Computed values

With PET-MAD-S 1.6 (machine-learned potential), we obtain for CsPbSb (cesium lead antimonide) in P3m1, No. 156 a conventional cell volume (Z = 1) of 129.6 Å³.
With PET-OMAD-S (machine-learned potential), we obtain for RbKAg2Te2 in C2/m a conventional cell volume of 385.8 Å³ and a number of formula units Z of 2.
With HSE12, we obtain for Mg₂LaAs₂ (magnesium lanthanum arsenide) in P3̄m1, No. 164 a conventional cell volume (5 atoms) of 119.8 Å³.
Calculations on PbBi2Nb2O9 in I4/mmm with r2SCAN yield a conventional cell volume (Z = 2) of 378.6 Å³.
Calculations on C₁₈H₁₂N₂S₂ in P1̄, No. 2 with HSE06+D3(BJ) yield a conventional cell volume of 355.8 Å³ and a number of atoms in the cell of 34.
With MACE-MPA-0 (machine-learned potential), we obtain for MnRh6Co in P-6m2 a conventional cell volume (Z = 1) of 109.6 Å³.
With LAK, we obtain for Ag in Fm3̄m, No. 225 a conventional cell volume of 77.35 Å³ and a number of atoms in the cell of 4.
Calculations on Rb₂CuTaS₄ (rubidium copper tantalum sulfide) in Fddd, No. 70 with PBE yield a conventional cell volume (Z = 8) of 1905 Å³.
With PBE, we obtain for KNaPt₄Se₃S₃ in Cm, No. 8 a conventional cell volume of 580.6 Å³ and a number of formula units Z of 2.
Calculations on Hf5Ag in P4/mmm with HISS yield a conventional cell volume (6 atoms) of 131.7 Å³ and a volume per atom of 21.95 Å³.
With PBEsol, we obtain for LiGaSTe in Cc, No. 9 a conventional cell volume (Z = 4) of 386.3 Å³.
Calculations on La3Au3Sb2AsH3 in R3 with PET-MAD-S 1.6 (machine-learned potential) yield a conventional cell volume (hexagonal axes) of 728.7 Å³ and a number of atoms in the cell of 36.